Simulation summary

Task: estimate the DFT (r2SCAN) result for orthorhombic Hf₂Fe₂Al (space group #65).
Answer: avg. Bader charge (Hf) 1.24 e, avg. Bader charge (Fe) -1.14 e and avg. Bader charge (Al) -0.20 e

Q: What does DFT (r2SCAN) give for Au3Sn2Ge (space group Cmc21)?
A: The cell volume per atom is 22.4 Å³/atom.

Task: estimate the r2SCAN with HSE06's shift result for amorphous Si₀.₅₄Ca₀.₄₆O₁.₅₄ (remark: a learned potential made the glass).
Answer: calculated Tauc gap 6.411 eV and refractive index n at λ = 633 nm 1.626

Q: What does DFT (r2SCAN) give for amorphous Si45La32Y12Al11 oxide (remark: a learned potential made the glass)?
A: The ΔEf is -3.341 eV/atom.